Computed values

Formula; Space group; System; Theory; Calculated band gap [eV]
Au2SnSb2; R-3m; +1.5% biaxial strain in the (0001) plane; GGA-PBEsol; 0.00
C3H4N4O; P21/c; -; HSE06 hybrid DFT; 5.24
trigonal Cl6Cs2Pb; P-3m1; -; DFT-LDA; 1.32
monoclinic Br4Cl2PbRbSb; C2; -; DD-r2SCANH; 4.66
tetragonal ordered ScSb2O4Br0.5Cl0.5; I4/mmm; -; evGW@r2SCAN; 2.25
GeSi2Te5; P21/c; -; HSE06+D3; 0.85
monoclinic CuGa2LiS2Se2; C2; -; HSE06 hybrid DFT; 2.01
trigonal Ag2Cd2LaP4Sc; P3m1; m/n superlattice, m = 2, n = 2; HSE06 hybrid DFT; 1.08
orthorhombic In2O6W; P2_12_12_1; -; HSE06 hybrid DFT; 4.19
rhombohedral LuOPZn; R-3m; -0.8% axial strain in the [1-100] direction; r2SCAN0; 2.54
triclinic La3S8Y; P1; -; HSE06 hybrid DFT; 2.62
triclinic C8H8O2Te2; P-1; -; HSE06+D3; 1.19
monoclinic CeCl2I4K2; C2/m; -; HSE06 hybrid DFT; 1.74
orthorhombic ordered Ba0.5Sr2.5SiO5; Fmm2; -2.4% equibiaxial strain in (001); SOGGA11; 4.40
orthorhombic ordered Sn0.25Si0.75; Pmmn; -; B1WC; 0.94
rhombohedral Cu3Li2O8Sb; R-3; -; HSE06 hybrid DFT; 2.05